Computed values

* α-quartz beryllium fluoride in P3₁21: PBE conventional cell volume (Z = 3) 109.0 Å³, volume per atom 12.12 Å³
* NbCu in R-3m: PBEsol conventional cell volume (hexagonal axes) 88.99 Å³, number of atoms in the cell 6
* calcium pyroantimonate in C2/m: LDA conventional cell volume 343.8 Å³, number of atoms in the cell 22
* potassium trisulfide in Cmc2₁: r2SCAN+rVV10 conventional cell volume (20 atoms) 527.0 Å³